Simulation summary

[HSE06] Mg3Y2Lu2Co2 (Pm): calculated E_gap = 0.00 eV
[HSE06] In2ZnCu2Se3S2 (Cm): calculated E_gap = 1.10 eV
[HSE06] silver titanium sulfide AgTiS2 (P6_3/mmc): calculated E_gap = 0.00 eV
[HSE06] magnesium hafnium titanium oxide MgHfTiO5 (Cmc2_1): calculated E_gap = 4.93 eV
[GW (G0W0@r2SCAN)] LaGaO3 (lanthanum gallate) (I4/mcm): calculated E_gap = 5.28 eV; vs experimental value: LaGaO3 (orthorhombic perovskite, Pnma): band gap = 4.4 eV
[LDA] molybdenum nickel silicide MoNiSi (Imma), on the lattice of MoNiGa: calculated E_gap = 0.00 eV
[LDA (VWN)] ordered Ba0.5Ca0.5S (R-3m), on the lattice of SrCaS2: calculated E_gap = 1.69 eV
[revM11] CdCN2 (cadmium cyanamide) (R-3m): calculated E_gap = 8.70 eV